Calculated properties

gallium tantalate in Pna2₁, No. 33, at T = 300 K by r2SCAN => third- to second-order force ratio F3/F2 in percent at classical thermal displacements 14, percent of heat-carrying phonon scattering due to four-phonon processes 6, coherences' conductivity κC as a percentage of total lattice thermal conductivity 14
Sr₂P₂TeO₉ in P1̄, No. 2, at T = 300 K by r2SCAN => third- to second-order force ratio F3/F2 in percent at classical thermal displacements 13, percent of heat-carrying phonon scattering due to four-phonon processes 16, coherences' conductivity κC as a percentage of total lattice thermal conductivity 25